* hexagonal HLaPo [P-6m2, #187], interstitial H (Hᵢ), growth conditions most conducive to defect formation: r2SCAN with HSE06 band edges formation energy for E_F in the middle of the band gap 1.19 eV
* CuAu-I ordered In₀.₅Ga₀.₅As, C at the As position (C_As), growth conditions most conducive to defect formation: r2SCAN+rVV10 with HSE06 band edges formation energy for E_F in the middle of the band gap 2.15 eV
* rhombohedral PtS₂ [R-3m, #166], P at the S position (P_S), growth conditions most conducive to defect formation: r2SCAN+rVV10 with HSE06 band edges formation energy for E_F in the middle of the band gap 1.45 eV
* tetragonal Ba₂Se₂Te [I4/mmm, #139], Sb at the Se position (Sb_Se), growth conditions most conducive to defect formation: r2SCAN+rVV10 with HSE06 band edges (remark: further charges may be stable) formation energy for E_F in the middle of the band gap 2.69 eV
* monoclinic Al₂Cu₃GaSe₆ [C2, #5], missing Cu atom (v_Cu), 2b position, fractional coordinates 0, 0.25, 0.5, optimal growth conditions for forming the defect: r2SCAN with HSE06 band edges formation energy for E_F in the middle of the band gap -0.40 eV
* tetragonal AgCd₂InS₄ [I-42m, #121], N at the S position (N_S), growth conditions most conducive to defect formation: r2SCAN+rVV10 with HSE06 band edges formation energy for E_F in the middle of the band gap 3.96 eV
* monoclinic P₅Y [P2₁/m, #11], O at the P position (O_P), 4f position, fractional coordinates 0.29, 0.53, 0.4, optimal growth conditions for forming this defect: r2SCAN with HSE06 band edges formation energy for E_F in the middle of the band gap 2.33 eV
* rhombohedral DyNaSe₂ [R-3m, #166], interstitial Na (Naᵢ), growth conditions most conducive to defect formation: r2SCAN+rVV10 with HSE06 band edges formation energy for E_F in the middle of the band gap 0.12 eV
* rhombohedral ordered CdTe₀.₇₅Se₀.₂₅ [R3m, #160], In at the Cd position (In_Cd), at (0, 0, 0.74) on Wyckoff site 3a, growth optimized to form this defect: r2SCAN+rVV10 with HSE06 band edges formation energy for E_F in the middle of the band gap -0.20 eV
* Cd2ZnSe2S [Cmc21], Se on S's site, in the growth that favours it most: r2SCAN+rVV10 with HSE06 band edges (remark: Its formation energy is below zero at every Fermi level, so either the crystal takes up this defect in bulk, or a competing phase that would limit it isn't listed) formation energy for E_F in the middle of the band gap -0.13 eV
* kyanite-type Al₂GeO₅, interstitial O (Oᵢ), growth conditions most conducive to defect formation: r2SCAN with HSE06 band edges formation energy for E_F in the middle of the band gap 4.00 eV
* monoclinic C₉H₅N₃ [P2₁/c, #14], missing N atom (v_N), 4e (0.38, 0.04, 0.66), μ_i from equilibrium with the host's decomposition phases: r2SCAN+rVV10 with HSE06 band edges formation energy for E_F in the middle of the band gap 0.90 eV